| formula | space group | system | method | remark | result |
|---|---|---|---|---|---|
| glassy Hf$_{0.57}$Al$_{0.43}$O$_{1.254}$N$_{0.354}$ | - | - | r2SCAN+rVV10 | a learned potential made the glass | Cahill-Pohl minimum thermal conductivity at 300 K 1.0 W/(m K); Cahill-Pohl minimum thermal conductivity at high temperature 1.2 W/(m K); longitudinal speed of sound 5.36 km/s; transverse speed of sound 2.85 km/s |
| LaRh$_2$Bi$_2$ | P2$_1$/m | - | DFT-r2SCAN | - | plasma frequency 3.46 eV; rms Fermi velocity 4.19 ×10⁵ m/s; resistivity times mean free path 18.3 ×10⁻¹⁶ Ω m²; lowest plasma frequency 2.57 eV; highest plasma frequency 3.90 eV; resistivity times mean free path along best axis 14.8 ×10⁻¹⁶ Ω m² |
| In$_2$Ga$_5$P$_3$Sb$_4$ | Cm | N-on-P substitution (N$_{\mathrm{P}}$) (next to 4 In), 1 in 9 | r2SCAN+D4 | - | substitution energy 1.31 eV |
| Zr$_5$S$_2$ | C2/c | (110) surface | DFT-r2SCAN | - | work function 3.03 eV |
| HfGaGe | Imma | - | DFT-r2SCAN | - | volume 17.6 Å³ per atom |
| Zr$_2$InAl | I-4m2 | (100) surface, 4.1 Å film | HSE12s | - | density of states within about 0.2 eV of the Fermi level 0.511 states/eV per atom |
| Cs2CdSn3Se8 | P212121 | - | r2SCAN+rVV10 | - | cohesive energy 3.28 eV per atom |
| Ni$_2$Pt | C2/m | (100) surface, a half-occupied layer of Ni termination above NiPt | DFT-r2SCAN | - | surface energy 2.26 J/m² |